{"compound": "GaAu4Ag4", "space_group": "I4/mmm", "method": "r2SCAN meta-GGA", "energy above hull [meV/atom]": 48, "cohesive energy [eV/atom]": 3.17, "states at Fermi level [per eV per atom]": 0.25, "unenhanced Sommerfeld coefficient [mJ/(mol K²)]": 5.31, "density [g/cm³]": 13.83, "formation energy with spin-orbit coupling [eV/atom]": -0.056}
{"compound": "Zr2CSb", "space_group": "P63/mmc", "method": "r2SCAN meta-GGA", "energy above hull [meV/atom]": 13, "cohesive energy [eV/atom]": 6.29, "states at Fermi level [per eV per atom]": 0.50, "unenhanced Sommerfeld coefficient [mJ/(mol K²)]": 4.68, "density [g/cm³]": 7.28, "formation energy with spin-orbit coupling [eV/atom]": -0.905}
{"compound": "SnPd2Ca", "space_group": "R-3m", "method": "r2SCAN meta-GGA", "energy above hull [meV/atom]": 41, "cohesive energy [eV/atom]": 4.11, "states at Fermi level [per eV per atom]": 0.46, "unenhanced Sommerfeld coefficient [mJ/(mol K²)]": 4.32, "density [g/cm³]": 7.24, "formation energy with spin-orbit coupling [eV/atom]": -0.721}
{"compound": "Pt4Pd5Sc4", "space_group": "I4/m", "method": "r2SCAN meta-GGA", "energy above hull [meV/atom]": 82, "cohesive energy [eV/atom]": 5.53, "states at Fermi level [per eV per atom]": 0.41, "unenhanced Sommerfeld coefficient [mJ/(mol K²)]": 12.6, "density [g/cm³]": 11.72, "formation energy with spin-orbit coupling [eV/atom]": -0.945}
{"compound": "CoMn2Ti3", "space_group": "P4/mmm", "method": "r2SCAN meta-GGA", "energy above hull [meV/atom]": 13, "cohesive energy [eV/atom]": 4.43, "states at Fermi level [per eV per atom]": 0.58, "unenhanced Sommerfeld coefficient [mJ/(mol K²)]": 8.28, "density [g/cm³]": 6.54}
{"compound": "RhCoCr2", "space_group": "Pmmm", "method": "r2SCAN meta-GGA", "energy above hull [meV/atom]": 122, "cohesive energy [eV/atom]": 4.24, "states at Fermi level [per eV per atom]": 0.88, "unenhanced Sommerfeld coefficient [mJ/(mol K²)]": 8.28, "density [g/cm³]": 8.53}
{"compound": "MnNbZr", "space_group": "I4mm", "method": "r2SCAN meta-GGA", "energy above hull [meV/atom]": 162, "cohesive energy [eV/atom]": 5.04, "states at Fermi level [per eV per atom]": 0.60, "unenhanced Sommerfeld coefficient [mJ/(mol K²)]": 4.26, "density [g/cm³]": 7.12}
{"compound": "BiIn2Ag2", "space_group": "P4/mbm", "method": "r2SCAN meta-GGA", "energy above hull [meV/atom]": 143, "cohesive energy [eV/atom]": 2.49, "states at Fermi level [per eV per atom]": 0.37, "unenhanced Sommerfeld coefficient [mJ/(mol K²)]": 4.35, "density [g/cm³]": 9.28, "formation energy with spin-orbit coupling [eV/atom]": 0.080}
{"compound": "Rh3MnTi2", "space_group": "Cmmm", "method": "r2SCAN meta-GGA", "energy above hull [meV/atom]": 12, "cohesive energy [eV/atom]": 5.58, "states at Fermi level [per eV per atom]": 0.50, "unenhanced Sommerfeld coefficient [mJ/(mol K²)]": 7.02, "density [g/cm³]": 8.79}
{"compound": "Sn3AuY5", "space_group": "P63/mcm", "method": "r2SCAN meta-GGA", "energy above hull [meV/atom]": 15, "cohesive energy [eV/atom]": 4.64, "states at Fermi level [per eV per atom]": 0.66, "unenhanced Sommerfeld coefficient [mJ/(mol K²)]": 14.04, "density [g/cm³]": 6.81, "formation energy with spin-orbit coupling [eV/atom]": -0.892}
{"compound": "AlPt6Ni", "space_group": "Fmmm", "method": "r2SCAN meta-GGA", "energy above hull [meV/atom]": 75, "cohesive energy [eV/atom]": 5.63, "states at Fermi level [per eV per atom]": 0.79, "unenhanced Sommerfeld coefficient [mJ/(mol K²)]": 14.96, "density [g/cm³]": 17.89, "formation energy with spin-orbit coupling [eV/atom]": -0.326}
{"compound": "Am2PN4", "space_group": "Pnma", "method": "r2SCAN meta-GGA", "energy above hull [meV/atom]": 0.0, "cohesive energy [eV/atom]": 4.96, "states at Fermi level [per eV per atom]": 0.55, "unenhanced Sommerfeld coefficient [mJ/(mol K²)]": 9.10, "density [g/cm³]": 10.78, "formation energy with spin-orbit coupling [eV/atom]": -1.156}